Calculated properties

## a-Si48Se32Te20
r2SCAN with HSE06's shift results
remark: a learned potential made the glass
n(1550 nm): 2.676

## a-Sb37Te30Si20Ge13
r2SCAN with HSE06's shift results
remark: a learned potential made the glass
n(1550 nm): 4.677

## amorphous Ge50Se31Te19
r2SCAN with HSE06's shift results
remark: a learned potential made the glass
n(1550 nm): 4.156

## a-Sb36Ge28S19Te17
r2SCAN with HSE06's shift results
remark: a learned potential made the glass
n(1550 nm): 4.830

## a-Se46Sb34As20
r2SCAN with HSE06's shift results
remark: a learned potential made the glass
n(1550 nm): 3.595

## a-Te49Ge29Sb22
r2SCAN with HSE06's shift results
remark: a learned potential made the glass
n(1550 nm): 5.068

## a-Se62Si28Ga10
r2SCAN with HSE06's shift results
remark: a learned potential made the glass
n(1550 nm): 2.298

## amorphous P10Se80Te10
r2SCAN with HSE06's shift results
remark: a learned potential made the glass
n(1550 nm): 2.931

## a-S70Sb22Ge8
r2SCAN with HSE06's shift results
remark: a learned potential made the glass
n(1550 nm): 2.447

## amorphous Ge38S33Se29
r2SCAN with HSE06's shift results
remark: a learned potential made the glass
n(1550 nm): 2.471

## a-Se56As21In17S6
r2SCAN with HSE06's shift results
remark: a learned potential made the glass
n(1550 nm): 2.815